Calculated properties

r2SCAN meta-GGA gives tetragonal intermetallic CaY2Ag (#99) a local magnetic moment on Ca of 0.07 Bohr magnetons.

r2SCAN meta-GGA predicts that Ag6GeF12 (R-3) has a local magnetic moment on Ag of 0.22 Bohr magnetons.

r2SCAN meta-GGA gives monoclinic NbAmMgCaO6 (#7) a local magnetic moment on Am of 5.38 Bohr magnetons.

r2SCAN meta-GGA gives NaCoNp2O8 (Cmmm) a local magnetic moment on Co of 2.84 Bohr magnetons and a local magnetic moment on Np of 0.97 Bohr magnetons.

r2SCAN+rVV10 predicts that orthorhombic thallium europium selenide TlEu2Se3 (#71) has a local magnetic moment on Eu of 6.63 Bohr magnetons.

r2SCAN meta-GGA predicts that rhombohedral chromium rhodium sulfide Cr3RhS6 (#148) has a local magnetic moment on Rh of 0.10 Bohr magnetons.

r2SCAN+rVV10 gives tetragonal gadolinium scandium antimonide GdScSb (#129) a local magnetic moment on Sc of 0.33 Bohr magnetons.

r2SCAN+U+rVV10 predicts that CsMnRuCl6 (P312) has a local magnetic moment on Mn of 4.47 Bohr magnetons and a local magnetic moment on Ru of -0.72 Bohr magnetons.

r2SCAN meta-GGA gives tetragonal rubidium lithium protactinium sulfide RbLiPa2S5 (#140) a local magnetic moment on Pa of 0.81 Bohr magnetons.

r2SCAN+U predicts that trigonal strontium chromium tantalum oxide Sr3CrTa2O9 (#164) has a local magnetic moment on Cr of 2.22 Bohr magnetons and a local magnetic moment on Ta of -0.14 Bohr magnetons.

r2SCAN+rVV10 predicts that C14H14Cl2CuN2O2 (P-1) has a local magnetic moment on N of 0.05 Bohr magnetons, a local magnetic moment on Cu of 0.62 Bohr magnetons and a local magnetic moment on Cl of 0.09 Bohr magnetons.

r2SCAN+rVV10 gives monoclinic potassium actinium neptunium selenide K3AcNp2Se6 (#12) a local magnetic moment on Np of 3.76 Bohr magnetons.